DFT results

TiAl2 (Pmmn), (010) surface, 7.5 Å film | SG4 (remark: doubtful: it includes the strain energy of another functional's geometry) | surface formation energy 1.74 J/m²
monoclinic Al17O21N3(310) surface (Cm) | r²SCAN+rVV10 | surface formation energy 1.80 J/m²
orthorhombic Ga5NAs4(100) surface (Imm2), film 5.8 angstroms in thickness | PET-OMAD-S (machine-learned potential) | surface formation energy 0.63 J/m²
C15 Ni2Zr(110) surface, a half-occupied layer of Ni termination above ZrNi | DFT (r2SCAN) | surface formation energy 2.18 J/m²
tetragonal FeS2(100) surface (I-42d) | r²SCAN+rVV10 | surface formation energy 0.17 J/m²
tetragonal AlZn2Mg4LiTe8(112) surface (I-4m2) | DFT (r2SCAN) | surface formation energy 0.27 J/m²
cubic Ru8Ti5Ge3(100) surface (Pm-3m) | DFT (r2SCAN) (remark: may be polar) | surface formation energy 2.93 J/m²
monoclinic CsSb2F7(11-1) surface (C2/c) | r²SCAN+rVV10 | surface formation energy 0.24 J/m²
orthorhombic In5Rh2Ba(100) surface (Immm), In5Rh2Ba termination above In5Rh2Ba | DFT (r2SCAN) | surface formation energy 0.88 J/m²
orthorhombic RuMoB4(111) surface (Pmmn) | DFT (r2SCAN) | surface formation energy 3.03 J/m²
tetragonal SnNi2Pu2(100) surface (P4/mbm), film 3.5 angstroms in thickness | PET-OMat-S (machine-learned potential) (remark: not the ground state) | surface formation energy 1.25 J/m²
hexagonal Co3IrNb2(10-10) surface (P63/mmc), film 4.1 angstroms in thickness | DFT (LDA) (remark: doubtful: it includes the strain energy of another functional's geometry) | surface formation energy 3.15 J/m²
rhombohedral Cu2Bi3Sb3O14(11-20) surface (R-3m) | r²SCAN+rVV10 | surface formation energy 1.13 J/m²
orthorhombic AuSi2As2P(100) surface (Cmc21) | DFT (r2SCAN) | surface formation energy 0.41 J/m²
orthorhombic TaSi(101) surface (Immm), Ta termination above 2 Si | DFT (r2SCAN) | surface formation energy 2.87 J/m²
hexagonal SnGaSr(0001) surface (P63/mmc) | DFT-PBEsol | surface formation energy 0.79 J/m²
tetragonal SnZnHgO4(001) surface (P4122) | DFT (r2SCAN) (remark: may be polar) | surface formation energy 1.16 J/m²
orthorhombic PtPd2MgO6(021) surface (Cmmm), 2 O termination above O | DFT (r2SCAN) | surface formation energy 1.22 J/m²
tetragonal Au2BaSi(110) surface (I41/amd), film 3.8 angstroms in thickness | LAK (remark: doubtful: it includes the strain energy of another functional's geometry) | surface formation energy 0.49 J/m²
Au2Ga3Al (P4/nmm), (101) surface | DFT (r2SCAN) | surface formation energy 0.92 J/m²
cubic Ru2ScY(110) surface (Fm-3m) | DFT (r2SCAN) | surface formation energy 1.82 J/m²
Sc6IrO12 (R-3), (10-11) surface, ending in 2 O over Sc | DFT (r2SCAN) | surface formation energy 1.48 J/m²
orthorhombic VYO3(201) surface | DFT (r2SCAN) (remark: may be polar) | surface formation energy 1.60 J/m²
cubic ordered Mg0.75Cd0.25S(210) surface (Pm-3m) | r²SCAN+rVV10 | surface formation energy 0.84 J/m²